First-principles data

With r2SCAN, we obtain for copper cadmium hafnium oxide (Cu2CdHfO4) (No. 164) a volume of the unit cell (8 atoms) of 112.3 Å³.
With PBEsol, we obtain for BeAgAuGeS4 (No. 82) a volume of the unit cell (16 atoms) of 305.9 Å³.
Calculations on the Zr-Ni-Ga compound Zr4NiGa (No. 124) with r2SCAN yield a volume of the unit cell of 233.0 Å³ and a number of formula units Z of 2.
Calculations on Pb2SnS2Se (No. 139) with PET-MAD-S 1.6 (machine-learned potential) yield a volume of the unit cell of 323.2 Å³ and a number of atoms in the cell of 12.